Pb$_5$C$_4$Ge (space group I$\bar{4}$m2) | PET-OMat-S (machine-learned potential) | cell volume V: 434.5 Å³ | number of atoms in the cell: 20 | volume per atom: 21.72 Å³